Simulation summary

MgAl₂S₄ (R3̄m, #166), absolute temperature 300 K by r²SCAN+rVV10 → κ-weighted median phonon group velocity for transport along the most conductive direction 2.8 km s⁻¹, median heat-carrier lifetime in the most thermally conductive direction 14 ps
Mg₂Rh₃O₈ (C2/m, #12), absolute temperature 300 K by DFT-r2SCAN → median phonon group velocity (heat-carrying modes, minimum-κ direction) 2.3 km s⁻¹, τ_median of heat carriers along the axis of smallest κ 18 ps
ZnMn₂O₆ (P3̄1m, #162), absolute temperature 300 K by r²SCAN+U → median phonon group velocity (heat-carrying modes, minimum-κ direction) 1.9 km s⁻¹, τ_median of heat carriers along the axis of smallest κ 4.8 ps
LiBeBO₃ (P1̄, #2), absolute temperature 600 K by DFT-r2SCAN → median phonon group velocity (heat-carrying modes, minimum-κ direction) 2.6 km s⁻¹, τ_median of heat carriers along the axis of smallest κ 4.7 ps